{"formula": "INTh", "sg": "Pnma", "xc": "vdW-DF-cx", "unit cell volume (Z = 4) [Å³]": 307.9}